At the r²SCAN, with faces that a learned potential relaxed and DFT didn't level, Ca2PbZr3N4 (space group R-3m) shows a nanoparticle formation energy ΔEf at a size of 5 nm, using slab models relaxed only with a machine-learned interatomic potential of -1.389 eV per atom. According to r²SCAN+rVV10, BaAu2S8O28 (space group P-1, triclinic) has a crystallographic density Dx of 3.61 g/cm3, an energy above the convex hull of competing phases of 7 meV per atom and an energy of cohesion of 4.22 eV per atom.